{"compound": "ZrRhIn2", "space_group": "Cmcm", "method": "DFT-r2SCAN", "N(EF) [per eV per atom]": 0.26}